r2SCAN run on YTa26C27 (space group Fm-3m) finished: magnetic moment = 0.00 μB/formula unit
HSE06 run on V3Si2O8 (space group Cmce, orthorhombic) finished: magnetic moment = 0.00 μB/formula unit